DFT results

We ran DFT (r2SCAN) on Sm₂Bi₂Ti₃O₁₂ [No. 139] and found that its electrons per atom (filled shells, Sm 5d) is 1.1, its band centre from the valence band top (filled shells, Sm 5d) is -2.98 eV, its electrons per atom (filled shells, Bi 6s) is 1.8, its band centre from the valence band top (filled shells, Bi 6s) is -8.62 eV, its electrons per atom (filled shells, Bi 6p) is 1.3 and its band centre from the valence band top (filled shells, Bi 6p) is -3.75 eV.
When Mg2Ir3Si [R-3m] is calculated with DFT (r2SCAN), the electrons per atom (filled shells, Ir 5d) is 8.3, the band centre from the Fermi level (filled shells, Ir 5d) is -2.86 eV, the electrons per atom (filled shells, Si 3p) is 2.9 and the band centre from the Fermi level (filled shells, Si 3p) is -4.79 eV.
We ran r²SCAN+rVV10 on KAg₂SbSe₄ [No. 121] and found that its electrons per atom (filled shells, Sb 5p) is 2.6, its electrons per atom (filled shells, Se 4p) is 4.7 and its band centre from the valence band top (filled shells, Se 4p) is -3.13 eV.
When CrO3 [P21/c] is calculated with r²SCAN+rVV10, the electrons per atom (filled shells, Cr 3d) is 3.9, the band centre from the valence band top (filled shells, Cr 3d) is -3.42 eV, the electrons per atom (filled shells, O 2p) is 4.5 and the band centre from the valence band top (filled shells, O 2p) is -2.07 eV.
When TaVCrRu [No. 99] is calculated with DFT (r2SCAN), the electrons per atom (filled shells, Ta 5d) is 3.9, the band centre from the Fermi level (filled shells, Ta 5d) is -3.00 eV, the electrons per atom (filled shells, V 3d) is 3.8, the band centre from the Fermi level (filled shells, V 3d) is -2.26 eV, the electrons per atom (filled shells, Cr 3d) is 5.3 and the band centre from the Fermi level (filled shells, Cr 3d) is -1.80 eV.
We ran r²SCAN+U on Ba₃Cu₂O₄Cl₂ [No. 51] and found that its electrons per atom (filled shells, Cl 3p) is 5.8 and its band centre from the valence band top (filled shells, Cl 3p) is -3.03 eV.
We ran r²SCAN+rVV10 on Fr₅NaI₆ [No. 12] and found that its electrons per atom (filled shells, I 5p) is 5.7 and its band centre from the valence band top (filled shells, I 5p) is -0.41 eV.
When Nb₄RhC₂ [No. 63] is calculated with DFT (r2SCAN), the electrons per atom (filled shells, Nb 4d) is 4.0, the band centre from the Fermi level (filled shells, Nb 4d) is -3.16 eV, the electrons per atom (filled shells, Rh 4d) is 8.2, the band centre from the Fermi level (filled shells, Rh 4d) is -3.33 eV, the electrons per atom (filled shells, C 2p) is 3.2 and the band centre from the Fermi level (filled shells, C 2p) is -4.34 eV.
We ran r²SCAN+U on Ag3NiPd3O8 [C2/m] and found that its electrons per atom (filled shells, O 2p) is 4.9 and its band centre from the Fermi level (filled shells, O 2p) is -4.52 eV.
When Cs3K2IrO6 [C2/m] is calculated with DFT (r2SCAN), the electrons per atom (filled shells, Cs 5p) is 5.9, the band centre from the Fermi level (filled shells, Cs 5p) is -8.77 eV, the electrons per atom (filled shells, K 3p) is 5.9, the band centre from the Fermi level (filled shells, K 3p) is -13.21 eV, the electrons per atom (filled shells, Ir 5d) is 5.9 and the band centre from the Fermi level (filled shells, Ir 5d) is -5.47 eV.
When Fr₂PtH₆ [No. 225] is calculated with DFT (r2SCAN), the electrons per atom (filled shells, Pt 5d) is 8.8, the band centre from the valence band top (filled shells, Pt 5d) is -1.73 eV, the electrons per atom (filled shells, H 1s) is 1.3 and the band centre from the valence band top (filled shells, H 1s) is -1.39 eV.
We ran r²SCAN+rVV10 on RbK₃Au₂Bi₂ [No. 6] and found that its electrons per atom (filled shells, Bi 6s) is 1.8, its band centre from the valence band top (filled shells, Bi 6s) is -10.17 eV, its electrons per atom (filled shells, Bi 6p) is 4.3 and its band centre from the valence band top (filled shells, Bi 6p) is -1.30 eV.
We ran r²SCAN+rVV10 on MnSb₄SeS₆ [No. 12] and found that its electrons per atom (filled shells, Mn 3d) is 5.3, its band centre from the valence band top (filled shells, Mn 3d) is -3.12 eV, its electrons per atom (filled shells, Sb 5s) is 1.9, its band centre from the valence band top (filled shells, Sb 5s) is -8.58 eV, its electrons per atom (filled shells, Sb 5p) is 2.3 and its electrons per atom (filled shells, Se 4p) is 4.6.
We ran DFT (r2SCAN) on RhPdSn [No. 194] and found that its electrons per atom (filled shells, Sn 5p) is 2.5 and its band centre from the Fermi level (filled shells, Sn 5p) is -4.04 eV.
We ran DFT (r2SCAN) on Ba₂Ru₃O₉(OH) [No. 19] and found that its electrons per atom (filled shells, Ba 5p) is 5.9, its band centre from the valence band top (filled shells, Ba 5p) is -11.22 eV, its electrons per atom (filled shells, Ru 4d) is 5.6, its band centre from the valence band top (filled shells, Ru 4d) is -4.30 eV, its electrons per atom (filled shells, O 2p) is 4.9 and its band centre from the valence band top (filled shells, O 2p) is -3.38 eV.
We ran r²SCAN+rVV10 on Sc₅Bi₄Te [No. 87] and found that its electrons per atom (filled shells, Sc 3d) is 1.8, its band centre from the Fermi level (filled shells, Sc 3d) is -2.55 eV, its electrons per atom (filled shells, Bi 6s) is 1.7, its band centre from the Fermi level (filled shells, Bi 6s) is -11.41 eV, its electrons per atom (filled shells, Bi 6p) is 4.0 and its band centre from the Fermi level (filled shells, Bi 6p) is -2.88 eV.
We ran r²SCAN+U on Fe₁₇InO₂₄ [No. 44] and found that its electrons per atom (filled shells, O 2p) is 5.2 and its band centre from the valence band top (filled shells, O 2p) is -4.55 eV.
When FrKPo₄ [No. 123] is calculated with r²SCAN+rVV10, the electrons per atom (filled shells, K 3p) is 6.0, the band centre from the Fermi level (filled shells, K 3p) is -14.58 eV, the electrons per atom (filled shells, Po 6p) is 4.4 and the band centre from the Fermi level (filled shells, Po 6p) is -2.31 eV.
When Zr₂Rh₃Zn₂ [No. 12] is calculated with DFT (r2SCAN), the electrons per atom (filled shells, Zr 4d) is 3.0, the band centre from the Fermi level (filled shells, Zr 4d) is -2.84 eV, the electrons per atom (filled shells, Rh 4d) is 8.4, the band centre from the Fermi level (filled shells, Rh 4d) is -2.82 eV, the electrons per atom (filled shells, Zn 3d) is 10 and the band centre from the Fermi level (filled shells, Zn 3d) is -7.34 eV.
We ran DFT (r2SCAN) on LaMgZn₁₁ [No. 12] and found that its electrons per atom (filled shells, La 5d) is 3.5, its band centre from the Fermi level (filled shells, La 5d) is -2.05 eV, its electrons per atom (filled shells, La 4f) is 0.2, its band centre from the Fermi level (filled shells, La 4f) is -1.71 eV, its electrons per atom (filled shells, Zn 3d) is 10 and its band centre from the Fermi level (filled shells, Zn 3d) is -7.65 eV.
When Pt₃AuBi₈ [No. 148] is calculated with r²SCAN+rVV10, the electrons per atom (filled shells, Bi 6p) is 3.2 and the band centre from the Fermi level (filled shells, Bi 6p) is -3.15 eV.
When K2NHS2O7 [P21/c] is calculated with DFT (r2SCAN), the electrons per atom (filled shells, S 3p) is 1.3, the band centre from the valence band top (filled shells, S 3p) is -5.89 eV, the electrons per atom (filled shells, O 2p) is 4.8 and the band centre from the valence band top (filled shells, O 2p) is -2.74 eV.
We ran DFT (r2SCAN) on HfFeB₂ [No. 62] and found that its electrons per atom (filled shells, Hf 5d) is 3.0, its band centre from the Fermi level (filled shells, Hf 5d) is -3.33 eV, its electrons per atom (filled shells, Fe 3d) is 6.7, its band centre from the Fermi level (filled shells, Fe 3d) is -2.88 eV, its electrons per atom (filled shells, B 2p) is 2.7 and its band centre from the Fermi level (filled shells, B 2p) is -4.58 eV.
We ran r²SCAN+rVV10 on PtSe₂F [No. 2] and found that its electrons per atom (filled shells, Pt 5d) is 8.5, its band centre from the valence band top (filled shells, Pt 5d) is -3.47 eV, its electrons per atom (filled shells, Se 4p) is 3.9, its band centre from the valence band top (filled shells, Se 4p) is -3.39 eV, its electrons per atom (filled shells, F 2p) is 5.4 and its band centre from the valence band top (filled shells, F 2p) is -5.07 eV.